[r²SCAN] ZnScLa2 [Imm2]: elastic stiffness C44 = 16.5 GPa, elastic stiffness C55 = 33.1 GPa, elastic stiffness C66 = 30.6 GPa
[r²SCAN+rVV10] MAX-phase Ti2AlN (0001)/orthorhombic KAs (010) junction (remark: this method failed a lab check: work of separation): work of interfacial separation = 1.92 J m⁻²
[PET-OMat-S (machine-learned potential)] Zn3Hg2S2Te3 [R3m], -0.5% (10-10) biaxial strain: lowest ω_opt(Γ) (< 0 if imaginary) = 16.28 cm⁻¹
[PET-MAD-S 1.6 (machine-learned potential)] Al4GaAsSb4 [R3m], +3% biaxial (0001) strain at constant perpendicular cell length: lowest ω_opt(Γ) (< 0 if imaginary) = 37.50 cm⁻¹
[r²SCAN] NiPd2RuSi4 [Pm], [010] axis strained uniaxially by +0.5%: volume per atom = 13.7 Å3/atom
[LDA] Ga2Ir4SrGe4 [I-42m] (remark: doubtful: the gap is so narrow that the bands may be crossed or inverted): calculated lowest direct band-gap energy E_dir = 0.413 eV
[r²SCAN] ScCmO3 [Pnma]: formation enthalpy = -3.71 eV per atom
[r²SCAN] Cr3Te2S2 [C2/m]: ρ_calc = 5.23 g/cm³, energy relative to the most stable decomposition products = 14 meV per atom, cohesive energy = 3.71 eV per atom, electronic density of states at the Fermi level N(EF) = 0.31 per eV per atom
[HSE06] ZnNaRbO2 [C2/c], in the unit cell of KNaZnO2: calculated band gap = 3.60 eV
[revPBE] SeO2 [P42/mbc]: formation enthalpy = -0.56 eV per atom [lab value: formation enthalpy = -225.1 kJ/mol, or -0.77767 eV/atom (298 K)]
[HSE06] K4RhIr3S8 [R-3m]: calculated band gap = 1.98 eV
[r²SCAN+U] VCa2O3 (10-12) [P-3m1], terminated by VCa2O3 over VCa2O3, from the bulk band edges: surface electron affinity = -0.29 eV
[r²SCAN] BaAg4Sn6 [P-6m2]: calculated band gap = 0.00 eV
[r²SCAN] rock-salt thorium nitride [Fm-3m]: elastic shear modulus = 91.5 GPa, tensile modulus = 236 GPa, Poisson's ratio (μ) = 0.29, ρ_calc = 11.8 g/cm³, inverse volume compressibility = 187 GPa, universal anisotropic index = 0.18 [lab value: density = 11.9 g/cm³, bulk modulus = 175 GPa (298 K)]
[r²SCAN+rVV10] R-3m Bi3Se4(0001) on P4/nmm SnO(001): shortest film–substrate distance = 3.75 Å, interfacial dipole = 0.54 eV
[r²SCAN with HSE06 band edges] MgSr2BaSi2O8 [P-3m1], Eu-on-Sr substitution, in the growth regime where the defect forms most readily (remark: Its formation energy is below zero at every Fermi level, so either the crystal takes up this defect in bulk, or a competing phase that would limit it isn't listed): defect formation enthalpy with the Fermi energy at midgap = -0.17 eV
[r²SCAN+rVV10] NpAg2Rb3Br9 [P-3m1]: volume per atom = 34.3 Å3/atom
[RPA@r²SCAN] Al2NiV2B2 [Cmmm] (remark: doubtful: it includes the strain energy of another functional's geometry): formation enthalpy = -0.59 eV per atom
[r²SCAN+rVV10 with HSE06 band edges] orthorhombic MoO3 (100) with a rhombohedral Bi2Te3 (0001) overlayer: VBM of Bi2Te3 relative to MoO3 = 2.84 eV
[MN15] ordered ZnS0.75Se0.25 [R3m]: calculated lowest direct band-gap energy E_dir = 4.095 eV
[r²SCAN] BaB4Se7 [Pmn21], at 300 K: median mean free path of heat carriers = 32 nm, median heat-carrier speed = 2.2 km s⁻¹, median heat-carrier lifetime = 15 ps
[HSE06] ScNbO4 [Cmc21], +2.4% biaxial strain in the (001) plane, other dimensions held: lowest ω_opt(Γ) (< 0 if imaginary) = 53.10 cm⁻¹
[r²SCAN+rVV10] GdCsS2 [P6_3/mmc], at T = 600 K: κph = 1.8 W m⁻¹ K⁻¹, κL (isotopically pure) = 1.8 W m⁻¹ K⁻¹, κph with boundary scattering for 100 nm grains = 1.4 W m⁻¹ K⁻¹, lattice contribution to the thermal diffusivity = 1.3 mm²/s, ρc_v = 1.40 MJ/(m³ K), heat-capacity-weighted anharmonic linewidth (% of frequency) = 3.7
[r²SCAN shifted to the HSE06 gap+SOC] FrLiSnF6 [P312]: optical absorption edge at 1 μm⁻¹ (direct transitions only) = 7.24 eV, calculated absorption onset relative to the band gap = 0.14 eV, optical absorption edge at 10 μm⁻¹ (direct transitions only) = 8.16 eV, α_dir(589 nm) = 0.00 per μm, photovoltaic efficiency limit of a 0.5 μm film from direct optical transitions = 0.0 %